Simulation summary

Q: What does DFT-r2SCAN give for Sr₃Ga₈Al₃ (Immm)?
A: The real relative permittivity (n² − k²) at 633 nm is -4.3 and the ε″(633 nm) is 32.

Task: estimate the DFT-HSE06 result for ordered Sr₀.₈Ca₀.₂S (I4/mmm).
Answer: heat of formation -2.32 eV per atom

Q: What does r2SCAN+U give for BaCoSbO₅ (C2/c)?
A: The CB effective mass m_e* at 7° from the a* direction is 9.0 mₑ, the electron effective mass along b is 10 mₑ and the electron effective mass along a direction 7° from [001] is 23 mₑ.

Task: estimate the DFT-HSE06 result for MgZn4Te4S (I-4).
Answer: lowest zone-center optical phonon frequency (negative if imaginary) 64.12 cm^-1

Q: What does DFT-r2SCAN give for CaAgMnCl₆ (P3̄1c)?
A: The T_MF is 275 K and the θ_CW is 275 K.

Task: estimate the DFT-r2SCAN result for HgO (P6₃mc).
Answer: heat of formation -0.23 eV per atom
When HgO (yellow, orthorhombic, Pnma) is measured, the formation enthalpy is -90.83 kJ/mol (298 K).

Q: What does r2SCAN+rVV10 with HSE06 band edges give for the point defect V_Mg in ordered Mg₀.₅Hg₀.₅Se (P3m1) (in the growth that favours it most)?
A: The defect formation energy at the valence band maximum (q = +4) is 2.03 eV, the defect formation energy at the valence band maximum (q = +3) is 1.50 eV, the defect formation energy at the valence band maximum (q = +2) is 1.05 eV, the defect formation energy at the valence band maximum (q = +1) is 1.72 eV, the defect formation energy at the valence band maximum (q = 0) is 2.13 eV and the defect formation energy at the valence band maximum (q = -1) is 2.21 eV.

Task: estimate the HSE06 + spin-orbit coupling result for NaSi (C2/c).
Answer: electrical conductivity per relaxation time σ/τ of the undoped material at 900 K 0.00060 ×10¹⁸ per Ω m s

Task: estimate the DFT-r2SCAN result for Li2CaSiO4 (I-42m) (at 600 K).
Answer: median free path ℓ of the phonons that carry heat 8.1 nm, median group velocity of heat-carrying phonons 4.3 km/s and median τ of heat-carrying phonons 1.5 ps

Q: What does r2SCAN+rVV10 give for RaRuCl6 (C2/c)?
A: The energy separation to the next valence band of the same spin is 0.02 eV.

Task: estimate the r2SCAN+rVV10 result for NiAu (P4/nmm) (at 6 GPa).
Answer: density of states within about 0.2 eV of the Fermi energy 0.704 states/eV per atom, mean Fermi velocity ⟨v_F⟩ 3.365 10⁵ m/s, spin polarization P close to the Fermi level -61.39 % and maximum spin magnetic moment on a single atom 0.665 μB

Task: estimate the DFT-r2SCAN result for TiRh₅ (Cmmm).
Answer: resistivity–mean free path product along the worst axis 10.9 ×10⁻¹⁶ Ω m²

Task: estimate the r2SCAN, for the best-conducting or the mean polarisation result for TaNb₃In₂C₂ (P3m1) (remark: above a zero of ε1 at 0.82 eV that is too damped to count).
Answer: lowest plasmon energy for the electric field along the most conductive direction or averaged over directions 17.65 eV

Task: estimate the DFT-PBEsol result for CoPtCu₅ (Cm) (+2% biaxial strain in the (001) plane, other dimensions held).
Answer: net spin moment 0.25 μ_B/atom

Q: What does DFT-r2SCAN give for Nb₂Mn₃Ni (P6₃/mmc)?
A: The V/N is 14.2 Å³/atom.

Q: What does r2SCAN+rVV10 give for P4/mcc NbTe4(100) on F-43m ErAuSn(110)?
A: The shortest film–substrate distance is 2.85 Å and the interfacial dipole is 0.71 eV.